DFT results

CuHg(SeO3)2 (P21/c) was studied in LAK, where its unit cell volume (Z = 4) equals 611.2 Å³.